First-principles data

At the r2SCAN meta-GGA level, tetragonal LaScPt2Zn (I-4m2, No. 119) ((001) biaxial strain, ε_∥ = +3%, ε_⊥ = 0) shows a minimum optical phonon frequency ω_min at the Γ point (imaginary modes negative) of 59.01 1/cm.